Computed values

| crystal | space group | functional | result |
|---|---|---|---|
| Li2GeSi | P4/mmm | r²SCAN | cell volume 58.52 Å³; number of formula units Z 1; volume per atom 14.63 Å³ |
| Mg8ZnCdO10 | P2/m | MACE-MPA-0 (machine-learned potential) | volume of the conventional unit cell 202.1 Å³; number of atoms in the cell 20; volume per atom 10.11 Å³ |
| HfZrMo4O16 | C2, No. 5 | SevenNet-0 (machine-learned potential) | unit cell volume 597.6 Å³; number of atoms in the cell 44 |
| Ba2IrN2 | I4/mmm, No. 139 | r²SCAN | conventional cell volume 225.6 Å³; number of formula units Z 2 |